r2SCAN+rVV10 predicts that the 2D heterostructure phosphorene/MgPSe3 has an interlayer adhesion energy of 15.10 meV/Å^2, an interlayer distance d of 3.516 angstrom and an interfacial dipole step ΔV of 0.079 eV.

r2SCAN+rVV10 predicts that Sb4S5Cl2 (Pnma) has a shear modulus μ of 13 GPa and a Young's modulus of elasticity of 32 GPa.

r2SCAN+rVV10 predicts that BaCu4S3 (011) [Cmcm] grown on BaSnO3 (110) [Pm-3m] has a work of separation W_sep of 1.29 J/m², a minimum atom–atom distance between film and substrate of 1.83 angstrom and an interface dipole barrier of 0.136 eV.

r2SCAN gives SnInTi6(011) surface (Amm2) (outermost layer Ti, subsurface In) a WF of 4.2 eV.

r2SCAN predicts that Pd2TiMg3 (Fd-3m) has an average QTAIM charge of Mg of 1.42 e, an average QTAIM charge of Ti of 1.30 e and an average QTAIM charge of Pd of -2.78 e.

r2SCAN gives HgCu2SiSeS3 (Cm) a ΔE_f of -0.5 eV atom⁻¹.

r2SCAN with spin–orbit coupling predicts that electrons in Pb2Te3 (C2/c) (remark: The undoped crystal's own electrons and holes change the coefficient by 10 μV/K or more up to 10¹⁹ per cm³ at 600 K and up to 10²⁰ at 900 K, and the second set's often at heavier doping and lower temperature too. Those values, of which some even have their sign reversed, hang on the gap, and on giving electrons and holes the same relaxation time. r2SCAN usually makes a gap too narrow. HSE06 gives these bands a gap of 0.42 eV) has a maximum power factor per unit relaxation time (PF/τ) at 300 K of 10 ×10¹⁰ W/(m K² s), a maximum power factor per unit relaxation time (PF/τ) at 600 K of 24 ×10¹⁰ W/(m K² s) and a maximum power factor per unit relaxation time (PF/τ) at 900 K of 36 ×10¹⁰ W/(m K² s).

EAM (force field) predicts that Pt2FeMg (P4/mmm) (+0.5% biaxial strain in the (001) plane) (remark: doubtful: it relaxed to a cell whose proportions differ from the given one's by over 8%) has a lowest zone-centre optic mode frequency (negative when imaginary) of 69.84 cm^-1.

r2SCAN+rVV10 gives C12H10CuN6O3 (P-1) an energy above the convex hull of 255 meV/atom, an E_coh of 5.06 eV atom⁻¹ and a ρ_calc of 1.92 g/cc.

r2SCAN+rVV10 gives Fm-3m SrS(100) on I41/amd Mg2NF(001), fit 2 a work of separation W_sep of 0.593 J/m², a minimum atom–atom distance between film and substrate of 2.64 angstrom and an interface dipole barrier of -0.492 eV.

r2SCAN with spin–orbit coupling predicts that hole-type charge carriers in AlInCu2Se4 (I-42m) (remark: The undoped crystal's own electrons and holes change the coefficient by 10 μV/K or more up to 10¹⁹ per cm³ at 600 K and up to 10¹⁹ at 900 K, and the second set's often at heavier doping and lower temperature too. Those values, of which some even have their sign reversed, hang on the gap, and on giving electrons and holes the same relaxation time. r2SCAN usually makes a gap too narrow. HSE06 gives these bands a gap of 1.14 eV) has a thermoelectric power at 300 K and a carrier density of 1e+18 cm⁻³ of 544 μV K⁻¹, a thermoelectric power at 300 K and a carrier density of 1e+19 cm⁻³ of 351 μV K⁻¹, a thermoelectric power at 300 K and a carrier density of 1e+20 cm⁻³ of 180 μV K⁻¹ and a thermoelectric power at 300 K and a carrier density of 1e+21 cm⁻³ of 74 μV K⁻¹.

r2SCAN gives ZrTi3Ge2 (I4mm) a shortest Ti–Ti distance of 2.68 angstrom, a nearest-neighbour Ti–Ge distance of 2.70 angstrom and a nearest-neighbour Zr–Ge distance of 2.72 angstrom.

r2SCAN gives YLa2SbO7 (Imma) a mean Bader basin volume V_Bader of La of 18.5 Å^3, a mean Bader basin volume V_Bader of Y of 12.5 Å^3, a mean Bader basin volume V_Bader of Sb of 9.2 Å^3 and a mean Bader basin volume V_Bader of O of 14.6 Å^3.

MACE-MPA-0 (machine-learned potential) predicts that GaRu3Ti2 (P-3m1) has a VRH shear modulus G of 121.1 GPa, a Young's modulus (Voigt–Reuss–Hill average) of 309.2 GPa, a second-order elastic constant C11 of 384.3 GPa, a second-order elastic constant C12 of 143.4 GPa, a second-order elastic constant C13 of 161.9 GPa and a second-order elastic constant C33 of 373.5 GPa.

r2SCAN with HSE06 band edges gives Fe incorporated on the Hf sublattice (FeHf) in Hf2ON2 (I4/mmm) a number of singly occupied orbitals in the 0 charge state of 4, a number of singly occupied orbitals in the -1 charge state of 5 and a number of singly occupied orbitals in the -2 charge state of 4.

r2SCAN predicts that MoW2Ta (F-43m) has a density of states at the Fermi energy including spin-orbit interaction of 0.45 per eV per atom.

r2SCAN gives Fe6Mn2Ta (R-3) a bulk elastic modulus of 141 GPa.

r2SCAN+U predicts that α-Co2P2O7 (at 600 K) has an a-axis κ_ph within one 100 nm crystallite of 2.1 W/(m K), a lattice thermal conductivity along the b axis within a single 100 nm grain of 1.9 W/(m K) and a κ_L along c in a single 100 nm grain of 2.0 W/(m K).

r2SCAN gives LaMn4P12 (Im-3) an average QTAIM charge of La of 1.63 e, an average QTAIM charge of Mn of 0.67 e and an average QTAIM charge of P of -0.36 e.

HSE06 gives Mg3Al2Sb4 (P-3m1) a ΔE_f of -0.2 eV atom⁻¹.

r2SCAN gives Sn2Fe3Ge (P6/mmm) a width of the hyperbolic frequency range of 0.00 eV and an average interband dielectric loss factor ε″ over the 800–2500 nm band of 41.

r2SCAN gives Au2AgTi (P4/mmm) a principal EFG component V_zz at the Ti site of 2.06 ×10²¹ V/m², an EFG asymmetry parameter η at the Ti site of 0.00, a magnitude of the Ti quadrupole coupling constant of 12.3 MHz, a highest Ti NQR frequency of 2.63 MHz, a principal EFG component V_zz at the Ag site of 0.92 ×10²¹ V/m² and an EFG asymmetry parameter η at the Ag site of 0.00.

r2SCAN+U predicts that LuTiO3 (Pnma) has a V/N of 11 Å³ per atom.

r2SCAN predicts that ScHfPt4In2 (P-6m2) has a number of 5s electrons per indium atom in filled states of 1.2, an E_F-referenced center of mass of the occupied In 5s partial DOS of -6.46 eV, a number of 5p electrons per indium atom in filled states of 2.3 and an E_F-referenced center of mass of the occupied In 5p partial DOS of -3.59 eV.